CuMoN2 (space group No. 194), double counting: fixed, bands: r2scan, kelvin: 600 by r²SCAN+DMFT at 600 K with a fixed double counting -> magnetic ions' share of the states at the poorer edge of the gap by DMFT, taken as 0 if there is no gap or a wide band sets it 0.00 %